Calculated properties

monoclinic AgVCl₅ (space group C2/c) was studied in HSE06, where its calculated least direct gap equals 2.14 eV, its density equals 2.01 g/cm³ and its energy above competing phases equals 32 meV/atom. Within r²SCAN, the (110) surface of Nb5Ni4P4 (space group I4/m) (ending in Ni over NbNiP) is found to have a tensile surface stress averaged over directions of -0.2 N/m. Within r²SCAN, tetragonal ScRhIn₄Ga (space group P4/mmm) is found to have a mean Bader basin volume (Sc) of 12.7 Å³, a mean Bader basin volume (Rh) of 20.8 Å³, a mean Bader basin volume (In) of 22.5 Å³ and a mean Bader basin volume (Ga) of 22.6 Å³. Within r²SCAN, Ni3Ir8 (space group C2/m) is found to have a states at Fermi level with spin-orbit coupling of 1.02 per eV per atom and a cohesive energy with spin-orbit coupling of 5.89 eV/atom. Within r²SCAN, BaRhPdSn2 (space group P4/nmm) is found to have a highest phonon energy of 24 meV. Within MS-B86bl, tetragonal HfV₃P₂ (space group I4mm) is found to have a volume of 14.0 Å³ per atom. Neutral antisite Mg on the Rh sublattice in orthorhombic CaMg₄Rh (space group Pmma) (supercell of 24 atoms) was studied in r²SCAN, where its density of states within about 0.4 eV of the Fermi level equals 0.521 states/eV per atom. A two-dimensional (2D) nanosheet of monoclinic CoAsO₄ (space group C2/m) (4-layer) was studied in HSE06+D3, where its cleavage energy equals 0.30 J/m².